Computed values

When Zr₂Pt₂GaBi (I4̄2d, No. 122) is calculated with r2SCAN meta-GGA, the conduction-band Fröhlich electron–phonon coupling constant is 0.252, the Eb (electron polaron) is 5.7 meV, the electron-polaron mass m_pol is 0.89 m0, the Fröhlich α (holes) is 0.291 and the hole polaron stabilization energy is 6.6 meV. When trimanganese tellurate (Mn₃TeO₆) (R3̄, No. 148) is calculated with HSE06 hybrid DFT, the calculated direct gap Eg^dir is 2.69 eV, the D_calc is 5.33 g/cc and the decomposition energy ΔEd (compound minus competing phases) is 17 meV per atom. Experimentally, it has a density of 5.31 g/cm³ (Mg3TeO6 type, X-ray density). We ran r2SCAN meta-GGA on Mn₃Al₃Si₂N₈ (P3m1, No. 156) and found that its shear modulus is 102 GPa and its elastic modulus is 259 GPa. We ran DFT (PBEsol) on RbSrSb (P6₃/mmc, No. 194) (lattice parameters set to KSrSb values) and found that its compression modulus is 31 GPa. We ran r²SCAN+U on Fe₂P₅O₁₅ (Pc, No. 7) and found that its shear modulus is 38.0 GPa, its elastic modulus is 97.3 GPa, its ν is 0.28, its D_calc is 3.10 g/cc, its modulus of hydrostatic compression is 68.2 GPa and its universal anisotropy index A^U is 0.91. We ran r2SCAN meta-GGA on CuCd₂GaTe₄ (I4̄2m, No. 121) and found that its enthalpy of formation is -0.43 eV atom⁻¹. We ran r2SCAN meta-GGA on Nb₃MoRu (Cmcm, No. 63) and found that its imaginary part of the interband dielectric function at 3 eV is 24 and its imaginary part of the interband dielectric function at 5 eV is 17. When Hf2(AsO4)2(SO4) (Cc) is calculated with r2SCAN meta-GGA, the powder d_eff is 0.19 pm/V, the largest nonlinear optical coefficient d with fundamental and second harmonic polarised in the same direction is 0.40 pm/V and the Miller's rule coefficient Δ is 0.034 pm/V. When a random substitutional alloy of Sr₃Si₀.₇₅Ge₀.₂₅O (Pnma, No. 62) is calculated with r²SCAN+rVV10, the enthalpy of mixing is 0.0 meV per atom, the symmetric Margules parameter W is 0.000 eV per shared site, the D_calc is 4.17 g/cc and the deviation from Vegard's law, (V − V_Vegard)/V_Vegard is 0.0 %. When Ca on Zr's site next to La on Zr's site in monoclinic ZrO2 (P21/c) is calculated with HSE06 hybrid DFT (remark: the host may rearrange around Ca_Zr–La_Zr(+2); the host may rearrange around Ca_Zr(0); the host may rearrange around La_Zr(+2)), the E_bind for Fermi level at the host's own trapped hole's level (isolated defects minus complex) is 0.81 eV. When a neutral Sb antisite on the In site (site 1 of 3) in In₃Au₄Sb₃Bi₂ (Cm, No. 8) (calculated in a cell of 36 atoms) is calculated with TM, the average DOS within approximately ±0.4 eV of the Fermi level is 0.387 states/eV per atom. When amorphous Al59Ti29Zr12 oxide is calculated with r²SCAN+rVV10 (remark: a learned potential made the glass), the ⟨Z*⟩ of Al is 3.03 e, the ⟨Z*⟩ of O is -2.15 e, the ⟨Z*⟩ of Ti is 4.49 e and the ⟨Z*⟩ of Zr is 4.89 e. We ran DFT-LDA on a Ru-for-Ge substitution in germanium(IV) sulfide (GeS₂) (I4̄2d, No. 122) (1/10 substitution) (remark: doubtful: it includes the strain energy of another functional's geometry) and found that its substitution energy E_sub is 1.65 eV. When CsNaMnS₃ (Cmcm, No. 63) is calculated with r²SCAN+rVV10, the enthalpy of formation is -1.09 eV atom⁻¹. We ran r²SCAN+rVV10 on defect chalcopyrite CdAl₂Te₄ (I4̄, No. 82) and found that its Cd RMS displacement per axis at 0 K is 0.047 Å, its Al RMS displacement per axis at 0 K is 0.055 Å and its Te RMS displacement per axis at 0 K is 0.042 Å. We ran r2SCAN meta-GGA on NiNbAl₂ (P4/mmm, No. 123) and found that its compression modulus is 160 GPa.